HfZnF6 (#163) by SevenNet-0 (machine-learned potential) → lowest q = 0 optical phonon frequency ν_opt (minus sign if imaginary) 65.72 cm^-1
titanium diselenide (#186), -1.6% isotropic strain within the (0001) plane by HSE06+D3(BJ) → density of states within about 0.2 eV of the Fermi energy 0.175 states/eV per atom
Mn2TaTi2 (#63) by DFT-r2SCAN → net μ_spin (SOC) 0.27 μB per formula unit
Al2InCsCl8 (#148) by r²SCAN+rVV10 → mean Bader charge on cesium atoms 0.89 e, mean Bader charge on indium atoms 0.85 e, mean Bader charge on aluminum atoms 2.46 e, mean Bader charge on chlorine atoms -0.83 e